DFT results

## AlAuCr4S8 (F-43m)
DFT-r2SCAN results
conduction-band effective mass: 0.93 m_0

## Ag3Se4V (P-43m)
DFT-r2SCAN results
remark: without LO-TO splitting
highest phonon wavenumber at q = 0 (without LO–TO splitting): 307 cm^-1